formula & symmetry & theory & result \\
\hline
CsCuPS₄ & No. 140 & HSE06 & computed minimum direct energy gap 2.01 eV \\
ZrNbN₂(202̄3) surface & No. 194 & r2SCAN & E_surf 1.71 J m-2 \\